Experimentally, VO2 (P21/c) has a formation enthalpy of -2.47 eV/atom (298 K). When VO2 (#5) is calculated with HSE, the heat of formation is -2.6 eV atom⁻¹.

When Ca2InO3F (P4/nmm) is calculated with r²SCAN, the heat of formation is -2.8 eV atom⁻¹.